First-principles data

We ran r2SCAN on monoclinic NbNi2Pt8 [No. 12] and found that its total magnetic moment per atom is 0.26 μ_B/atom. We ran the bands' velocities (r2SCAN, with PBEsol's spin-orbit correction) on orthorhombic ScTaB4 [No. 71] (spin-orbit: if heavy) and found that its unscreened plasma frequency (r2SCAN, spin-orbit corrected where applicable) is 4.32 eV. When Pt substituting for Si in 3C-SiC [F-43m] (1 in 16) is calculated with WC (remark: doubtful: it includes the strain energy of another functional's geometry), the substitution energy is 4.87 eV. We ran r2SCAN on cubic NaYOsH6 [No. 216] (8 GPa) and found that its minimum optical phonon frequency ω_min at the Γ point (imaginary modes negative) is 182.4 1/cm, its mean clamped-ion dielectric constant is 4.994, its directionally averaged long-wavelength refractive index is 2.235 and its optical birefringence (extraordinary minus ordinary) is 0.000. We ran r2SCAN on tetragonal ZrCo2Pt [No. 123] and found that its σ_abs/V for a small spherical nanoparticle in water at λ = 400–700 nm is 8.0 μm²/μm³ and its σ_abs/V for a small spherical nanoparticle in water at λ = 700–1350 nm is 2.6 μm²/μm³. When HoCo2Si2 [I4/mmm] is calculated with r2SCAN, the L* is 72, the a* value is 6, the colour coordinate b* is 3 and the C*ab is 6. When rhombohedral LaHfPd2 [No. 166] is calculated with r2SCAN, the plasma energy is 3.87 eV, the Fermi velocity vF (rms) is 4.18 ×10⁵ m/s, the product of resistivity and mean free path is 14.5 ×10⁻¹⁶ Ω m², the minimum plasma energy ħω_p is 2.89 eV, the Drude plasma energy (maximum over directions) is 4.28 eV and the resistivity–mean free path product along the best axis is 12.2 ×10⁻¹⁶ Ω m². When tetragonal Zr3FeZn2 [No. 123] is calculated with r2SCAN, the occupation n_4d per Zr atom is 3.4, the normalized first moment of the occupied Zr 4d projected density of states about EF is -1.86 eV, the occupation n_3d per Fe atom is 6.9, the normalized first moment of the occupied Fe 3d projected density of states about EF is -1.78 eV, the occupation n_3d per Zn atom is 9.9 and the normalized first moment of the occupied Zn 3d projected density of states about EF is -7.25 eV.